First-principles data

[r²SCAN + spin-orbit coupling] tetragonal Bi2OS2 [P4/nmm, #129] (remark: The undoped crystal's own electrons and holes change the coefficient by 10 μV/K or more up to 10¹⁸ per cm³ at 600 K and up to 10¹⁹ at 900 K, and the second set's often at heavier doping and lower temperature too. Those values, of which some even have their sign reversed, hang on the gap, and on giving electrons and holes the same relaxation time. r2SCAN usually makes a gap too narrow. HSE06 gives these bands a gap of 0.64 eV): intrinsic carrier concentration n_i at room temperature = 2.2e+15 per cm³, intrinsic carrier concentration n_i at T = 600 K = 6.2e+17 per cm³, intrinsic carrier concentration n_i at T = 900 K = 5e+18 per cm³